Bi2As2S3 [R-3m, No. 166] was studied in optB86b-vdW, where its cell volume V (hexagonal axes, 21 atoms) equals 517.6 Å³ and its volume per atom equals 24.65 Å³.
MnK6F8 [Fm-3m, No. 225] was studied in r2SCAN+U, where its cell volume V equals 1150 Å³, its number of formula units Z equals 4 and its volume per atom equals 19.16 Å³.
Y2SnS4 [C2/m] was studied in LDA, where its cell volume V equals 347.9 Å³ and its number of atoms in the cell equals 14.
Within MACE-MPA-0 (machine-learned potential), GaInCo4Y4 [C2/m, No. 12] is found to have a cell volume V of 384.0 Å³ and a number of atoms in the cell of 20.